Simulation summary

rev-vdW-DF2 predicts that GaMg2BiTe2 (P63/mmc) has a cell volume V (Z = 2) of 416.0 Å³.

r2SCAN gives InSc3S6 (R3) a cell volume V (hexagonal axes, 30 atoms) of 643.8 Å³.

PBE gives HfS2 (P21/c) a cell volume V of 244.2 Å³ and a number of formula units Z of 4.

LDA gives CuYMgP2 (Cm) a cell volume V of 179.2 Å³ and a number of atoms in the cell of 10.

r2SCAN predicts that V16SnS24 (P-1) has a cell volume V (41 atoms) of 730.6 Å³ and a volume per atom of 17.82 Å³.

HSE06+D3 predicts that CdTeI (C2/m) has a cell volume V of 418.6 Å³ and a number of atoms in the cell of 12.

vdW-DF2 predicts that WCa2SrN4 (Pmn21) has a cell volume V of 299.2 Å³ and a number of formula units Z of 2.

PET-MAD-S 1.6 (machine-learned potential) gives Lu2SbTe (Fd-3m) a cell volume V of 1745 Å³ and a number of formula units Z of 16.

LDA gives C15 V2Ta a cell volume V (24 atoms) of 342.8 Å³.

LDA predicts that AlWSrBaO6 (F-43m) has a cell volume V (Z = 4) of 466.4 Å³.

PBEsol predicts that V2TaC2 (Immm) has a cell volume V (Z = 2) of 111.6 Å³.

PBEsol gives AlHgZnKS4 (C2) a cell volume V of 371.1 Å³ and a number of atoms in the cell of 16.

r2SCAN predicts that Pb2Be2SbP3 (C2) has a cell volume V of 365.0 Å³ and a number of formula units Z of 2.

MEAM (force field) predicts that Ni3Co2Fe (C2/m) has a cell volume V of 134.1 Å³, a number of atoms in the cell of 12 and a volume per atom of 11.18 Å³.

LDA gives AuScO2 (P63/mmc) a cell volume V of 105.6 Å³ and a number of atoms in the cell of 8.

PBEsol gives Zn2CdMg2Se5 (Imm2) a cell volume V of 498.7 Å³, a number of atoms in the cell of 20 and a volume per atom of 24.94 Å³.

PBEsol gives Sc4MnCrCo6 (C2/m) a cell volume V (24 atoms) of 319.6 Å³.

r2SCAN+rVV10 predicts that TiGe2O6 (C222) has a cell volume V of 314.6 Å³ and a number of formula units Z of 2.

r2SCAN+rVV10 predicts that GeSe2 (P42/nmc) has a cell volume V of 153.7 Å³ and a number of atoms in the cell of 6.

MACE-MPA-0 (machine-learned potential) gives FeAl5Cd (Ama2) a cell volume V (28 atoms) of 442.3 Å³.

r2SCAN predicts that ScZr2Ga6 (P6/mmm) has a cell volume V (Z = 1) of 160.5 Å³.

r2SCAN+rVV10 gives Cu2Pd5Mg (I4/mmm) a cell volume V (Z = 2) of 224.6 Å³ and a volume per atom of 14.04 Å³.

PBEsol predicts that CuNa2CsTe2 (P4mm) has a cell volume V of 213.9 Å³ and a number of atoms in the cell of 6.

SevenNet-0 (machine-learned potential) gives L12 CoNi3 a cell volume V (4 atoms) of 43.50 Å³.